Simulation summary

DSH run on Na2H6PtO6 (P-3, trigonal) finished: theoretical E_gap = 7.06 eV